DFT results

Q: What does r2SCAN give for Mg₂GaVO₆ in R3, #146?
A: The cell volume (hexagonal axes, 30 atoms) is 298.3 Å³.

Task: estimate the r2SCAN+U+rVV10 result for Cu₂CoO₃ in Pmmn, #59.
Answer: cell volume (12 atoms) 119.4 Å³

Task: estimate the LDA result for Sc₂AsI₂ in P3̄m1, #164.
Answer: cell volume (Z = 1) 129.1 Å³

Q: What does r2SCAN give for Zr₂MoRu in P4/mmm, #123?
A: The cell volume is 71.72 Å³ and the number of atoms in the cell is 4.

Q: What does optPBE-vdW give for LiAlS₂ in I4̄2d, #122?
A: The cell volume is 321.3 Å³ and the number of atoms in the cell is 16.

Q: What does HSE06 give for RbCsAg₂Te₂ in P3̄m1, #164?
A: The cell volume (6 atoms) is 220.1 Å³ and the volume per atom is 36.69 Å³.

Q: What does vdW-DF3-opt1 give for Sr₂Y₂AgAuSe₂Te₄ in Amm2, #38?
A: The cell volume (Z = 2) is 663.2 Å³.

Q: What does r2SCAN+U give for HoRhO₃ in P2₁/m, #11?
A: The cell volume is 246.2 Å³, the number of formula units Z is 4 and the volume per atom is 12.31 Å³.

Task: estimate the r2SCAN result for beta-Ga2O3 in C2/m.
Answer: cell volume (20 atoms) 211.9 Å³

Q: What does PBEsol give for ZrTiN2 in P-6m2?
A: The cell volume (4 atoms) is 42.21 Å³.

Task: estimate the r2SCAN+rVV10 result for MgNi₂Cu₃ in R3̄m, #166.
Answer: cell volume (hexagonal axes, 36 atoms) 421.4 Å³

Q: What does r2SCAN give for Sr2AlNbO6 in P4/mmm?
A: The cell volume (10 atoms) is 120.5 Å³.